Calculated properties

Formula	Symmetry	Method	Result
PdInSn4	P4/mmm	PET-OMAD-S (machine-learned potential)	cell volume V (6 atoms) 155.1 Å³; volume per atom 25.84 Å³
CuNb	P4/mmm, no. 123	LDA	volume of the conventional unit cell (Z = 1) 28.09 Å³
TlYSe₂	R3̄m, no. 166	GGA-PBEsol	unit cell volume (hexagonal axes, Z = 3) 333.2 Å³; volume per atom 27.77 Å³
Ru₄GeSi₃	R3, no. 146	BLYP	unit cell volume (hexagonal axes) 352.1 Å³; number of formula units Z 3